compound & theory & remark & high-frequency dielectric constant ε$_∞$ & static dielectric constant ε$_0$ \\
\hline
amorphous Ge23Sb23Te54 & r2SCAN+rVV10 & a learned potential made the glass & 20.4 & 40.7 \\
gallium germanium tungsten indium oxide glass (Ga$_{0.42}$Ge$_{0.3}$W$_{0.2}$In$_{0.08}$O$_{1.95}$) & r2SCAN+rVV10 & a learned potential made the glass & 3.15 & 8.88 \\
amorphous In35Zn26W20Sn19 oxide & r2SCAN+rVV10 & a learned potential made the glass & 4.28 & 17.3 \\